compound; symmetry; method; result
Ba4 O12 Po1 Ru3; C2/m; r2SCAN; "energy above the hull (EAH) 13 meV atom⁻¹; cohesive energy 5.17 eV per atom; mass density 7.09 g/cm³; heat of formation with spin-orbit effects included -1.974 eV per atom"
Ag2 Mo3 O12 Zn2; P1; r2SCAN; "energy above the hull (EAH) 3 meV atom⁻¹; cohesive energy 4.87 eV per atom; mass density 5.07 g/cm³"
Ge1 Li1 Rh1 Zr1; F-43m; r2SCAN; "energy above the hull (EAH) 0.0 meV atom⁻¹; cohesive energy 4.96 eV per atom; mass density 7.54 g/cm³"
Ag2 Rb2 S1 Se3 Zr1; P1; r²SCAN+rVV10; "energy above the hull (EAH) 24 meV atom⁻¹; cohesive energy 3.93 eV per atom; mass density 4.78 g/cm³"